DFT results

Ni12SnSb3 (space group P4/mmm) by r2SCAN meta-GGA -> states at the Fermi level per eV per atom of its element (Ni 3d) 0.80, states at the Fermi level per eV per atom of its element (Sn 5s) 0.015, states at the Fermi level per eV per atom of its element (Sn 5p) 0.27, states at the Fermi level per eV per atom of its element (Sb 5s) 0.017, states at the Fermi level per eV per atom of its element (Sb 5p) 0.54